Calculated properties

Task: estimate the r2SCAN+rVV10 result for C24H28Nd2O26 (110) (P-1, triclinic) (O (out of 4 O) termination above 3 H (out of CH4O), CHO (out of CH4O), 3 O (out of 4 O) and H).
Answer: surface relaxation Δz of the outer O atoms (relative to the slab center, outward positive) -0.04 angstrom

Task: estimate the r2SCAN result for a defect pair of a substitutional arsenic atom and a germanium vacancy in germanium (Ge).
Answer: binding energy of the complex for As_Ge^{•} + Vac_Ge′ -> (As_Ge–Vac_Ge)^{×} (energy cost of separating the pair) 0.93 eV, binding energy of the complex for As_Ge^{•} + Vac_Ge′′ -> (As_Ge–Vac_Ge)′ (energy cost of separating the pair) 1.11 eV and binding energy of the complex for As_Ge^{•} + Vac_Ge′′′ -> (As_Ge–Vac_Ge)′′ (energy cost of separating the pair) 1.30 eV

Q: What does r2SCAN give for TaNb4Se2S2 (C2/m, monoclinic)?
A: The 5d-projected electron count per Ta site in the occupied bands is 4.0, the DOS-weighted average of E − EF over occupied Ta 5d states is -2.92 eV, the 4d-projected electron count per Nb site in the occupied bands is 4.4, the DOS-weighted average of E − EF over occupied Nb 4d states is -3.10 eV, the 4p-projected electron count per Se site in the occupied bands is 4.3 and the DOS-weighted average of E − EF over occupied Se 4p states is -5.21 eV.

Task: estimate the r2SCAN result for CsFe2As2 (I4/mmm, tetragonal).
Answer: first-order pressure coefficient of the electronic gap -52.9 meV/GPa, calculated band gap volume deformation potential 1.86 eV, calculated dE_g^dir/d ln V 1.12 eV, logarithmic derivative of the magnetic moment with respect to volume 0.38 and bulk modulus (K) 35.1 GPa

Q: What does r2SCAN give for HfTiNi (Cmcm)?
A: The elastic stiffness C44 is 34.0 GPa, the elastic stiffness C55 is 76.4 GPa and the elastic stiffness C66 is 41.9 GPa.

Q: What does r2SCAN+rVV10 give for La2SnTe (C2/c, monoclinic)?
A: The B0 is 52 GPa.

Task: estimate the BEEF-vdW result for UNi2In (Fm-3m, cubic) (+3.6% biaxial strain parallel to (001)).
Answer: calculated band gap 0.0 eV
In experiments on unstrained UNi2In (MnCu2Al type, Fm-3m), the band gap is 0 eV (a metal, no gap).

Task: estimate the r2SCAN shifted to the HSE06 gap result for BaLa2MgO5 (Immm, orthorhombic).
Answer: refractive index along the a axis at 589 nm 2.03, nb(589 nm) 2.02 and index of refraction along c at a wavelength of 589 nm 2.04